Within r²SCAN+rVV10, Ga1 Se2 Sn1 (space group I4/mcm) (remark: metallic, and in good metals electrons carry most of the heat) is found to have a bulk over shear modulus of 2.75, a longitudinal sound speed of 3.29 km/s, a transverse sound speed of 1.63 km/s, a mean sound speed of 1.83 km/s, a Debye temperature of 184 K and a minimum lattice thermal conductivity of 0.41 W/(m K).

Within r²SCAN, Ga1 Ni2 Y2 (space group Cmmm) (remark: metallic, and in good metals electrons carry most of the heat) is found to have a bulk over shear modulus of 2.26, a longitudinal sound speed of 4.73 km/s, a transverse sound speed of 2.50 km/s, a mean sound speed of 2.79 km/s, a Debye temperature of 312 K and a minimum lattice thermal conductivity of 0.76 W/(m K).

Ag1 Al2 Sr1 (space group Cmcm) was studied in r²SCAN (remark: metallic, and in good metals electrons carry most of the heat), where its bulk over shear modulus equals 1.61, its longitudinal sound speed equals 4.45 km/s, its transverse sound speed equals 2.60 km/s, its mean sound speed equals 2.88 km/s, its Debye temperature equals 299 K and its minimum lattice thermal conductivity equals 0.65 W/(m K).

Within r²SCAN, VNi4Ga3 (space group P4/mmm) (remark: metallic, and in good metals electrons carry most of the heat) is found to have a bulk over shear modulus of 3.23, a longitudinal sound speed of 5.46 km/s, a transverse sound speed of 2.56 km/s, a mean sound speed of 2.88 km/s, a Debye temperature of 375 K and a minimum lattice thermal conductivity of 1.1 W/(m K).